Computed values

[MACE-MPA-0 (machine-learned potential)] zinc blende SiGe: unit-cell volume = 173.6 Å³, number of formula units Z = 4
[r2SCAN] ordered CdSb0.25P0.75 [Pc, monoclinic]: unit-cell volume = 374.9 Å³, number of atoms in the cell = 16